First-principles data

Formula; Space group; System; Functional; Frequency below which heat is carried (50%) [cm-1]; Frequency below which heat is carried (90%) [cm-1]
BaLa2Se4; Cmcm; at a temperature of 600 K; r²SCAN+rVV10; 52; 150
Hf2ZrPd4Sb4; I-42m; at a temperature of 600 K; r²SCAN; 41; 93
Sr2Bi2O5; P2_1/c; at a temperature of 300 K; r²SCAN; 36; 221
Gd3ONSe2; C2/m; at a temperature of 600 K; r²SCAN; 49; 149
molysite (ferric chloride); -; at a temperature of 300 K; r²SCAN+U+rVV10; 49; 126
TlScS2; P6_3/mmc; at a temperature of 300 K; r²SCAN; 121; 272
InS; P63/mmc; at 600 K; r²SCAN+rVV10; 47; 89
Ho2NiB4O10; P2_1/c; at a temperature of 300 K; r²SCAN+U; 64; 224
Ge7Si9; Pm; at 600 K; r²SCAN; 52; 118
MnPdTiSe4; Cm; at a temperature of 300 K; r²SCAN; 43; 125
RhVO4; Cmcm; at 600 K; r²SCAN; 75; 224
M-neodymium niobate; -; at a temperature of 300 K; r²SCAN; 69; 296